DFT results

When Ni₁₂Mo₅Li₂ (Immm) is calculated with r²SCAN, the unit cell volume is 458.7 Å³ and the number of atoms in the cell is 38.

We ran PET-OMat-S (machine-learned potential) on Hf₅CN₄ (I4/m) and found that its volume of the unit cell (20 atoms) is 237.0 Å³.

When W₂₃RuN₄₈ (C222) is calculated with r²SCAN, the unit-cell volume is 2979 Å³ and the number of formula units Z is 2.

When AlGa₂ZnCa (I-4m2) is calculated with PET-OMAD-S (machine-learned potential), the cell volume V (Z = 2) is 188.1 Å³.

When Sn2Ge2Te3Se5 (P1) is calculated with PET-MAD-S 1.6 (machine-learned potential), the volume of the unit cell is 385.8 Å³ and the number of formula units Z is 1.

When PbSnSi₆C₄Ge₄ (Pm) is calculated with GGA-PBE, the conventional cell volume (Z = 1) is 276.0 Å³ and the volume per atom is 17.25 Å³.

We ran SevenNet-0 (machine-learned potential) on Co₂NbHfSi₂ (Pmc2₁) and found that its conventional cell volume is 167.7 Å³ and its number of formula units Z is 2.

When In₄Au₂Yb (P2₁/m) is calculated with r2SCAN+rVV10, the unit cell volume is 314.0 Å³ and the number of formula units Z is 2.

We ran r²SCAN on NiCaSi (P4/nmm) and found that its volume of the unit cell (6 atoms) is 109.9 Å³.

We ran PET-OMat-S (machine-learned potential) on AlPd₂La (Pmmn) and found that its volume of the conventional unit cell is 170.4 Å³ and its number of atoms in the cell is 8.

When TlGaSSe (P-6m2) is calculated with PBE+D3(BJ), the cell volume V (Z = 2) is 208.0 Å³.

We ran r²SCAN on Au₂Pd₄Mn (P1) and found that its unit cell volume (14 atoms) is 219.0 Å³.